DFT results

| compound | symmetry | system | theory | result |
|---|---|---|---|---|
| MgAg2SnS4 | I-4, tetragonal | - | LDA | hole conductivity effective mass (directional harmonic mean) 0.323 m0 |
| Ba2Zr2O5 | Imma, orthorhombic | - | r2SCAN | per-atom electron population of the occupied Ba(5p) states 5.9; barycentre of the filled part of the Ba 5p band referenced to the Fermi energy -14.13 eV; per-atom electron population of the occupied Zr(4d) states 2.0; barycentre of the filled part of the Zr 4d band referenced to the Fermi energy -5.50 eV; per-atom electron population of the occupied O(2p) states 5.0; barycentre of the filled part of the O 2p band referenced to the Fermi energy -5.48 eV |
| HfNI | P4/nmm, tetragonal | - | r2SCAN+rVV10 | atomic volume 22 Å3/atom |
| Zr2Cu3 | P4/nmm | - | vdW-DF-cx | DOS within ~0.2 eV of E_F 0.569 states/eV per atom |
| NiGaTe | R-3m, rhombohedral | - | r2SCAN+rVV10 | N(E_F) 0.36 per eV per atom |
| V3As2O9 | P4bm, tetragonal | at 300 K | r2SCAN+U+rVV10 | median group speed of heat-carrying modes in the direction of poorest heat conduction 1.8 km s⁻¹; median τ_ph (heat carriers, lowest-κ direction) 7.4 ps |
| Sr2MnGe2O7 | P-421m | - | r2SCAN+U | direction-averaged coefficient of linear thermal expansion (CLTE) at room temperature 12.6 10⁻⁶/K; average linear thermal expansion coefficient between 300 and 1000 K 13.8 10⁻⁶/K; fully quasi-harmonic thermal expansion coefficient at room temperature 14.1 10⁻⁶/K; average Gruneisen parameter at room temperature 1.41; isochoric temperature derivative of pressure at room temperature 3.0 MPa/K; volumetric expansion from zero-point vibrations relative to the static lattice 0.68 % of volume |
| Ba4SeTe3 | Cmmm, orthorhombic | - | SevenNet-l3i5 (machine-learned potential) | lowest optical phonon frequency at Γ (imaginary shown as negative) 27.95 cm⁻¹ |